Ca2Ge3Te5 in Cm was studied in r²SCAN, where its density equals 5.16 g/cm³, its energy above competing phases equals 65 meV/atom and its cohesive energy equals 3.46 eV/atom.
monoclinic Ca2C3 in #12 was studied in r2SCAN with independent particles and HSE06's gap, where absorption reaches 1 per μm (remark: by direct transitions alone, 0.23 eV above the indirect gap), where its photon energy at which absorption reaches 1 per μm equals 2.00 eV.
Within DD-r2SCANH with spin-orbit coupling, orthorhombic K2CuVSe4 in #70 is found to have an excess of the least direct gap over the band gap by DD-r2SCANH of 0.18 eV.
Within DD-r2SCANH, tetragonal K3V(O2)4 in #121 is found to have a calculated band gap of 5.30 eV.
rock salt LuBi in #225 (+0.8% [111] uniaxial strain) was studied in MACE-MPA-0 (machine-learned potential), where its lowest optical phonon at the zone centre (negative if imaginary) equals 111.2 cm⁻¹.
Within DD-r2SCANH with spin-orbit coupling, orthorhombic MoO3 in #63 is found to have a calculated band gap of 1.16 eV. As measured, MoO3 (Pnma) has an optical gap of 3.1 eV (commercial sample, approximate, optical absorption edge).
tetragonal Y2TlGe2 in #127 (wavelength: 390, thickness: 10) was studied in r2SCAN, for the best-conducting or the mean polarisation, where its energy of the lowest plasmon for the best-conducting or the mean polarisation equals 14.40 eV.
UWO6 in P4 was studied in r²SCAN, where its magnetic moment equals 0.00 μB/atom.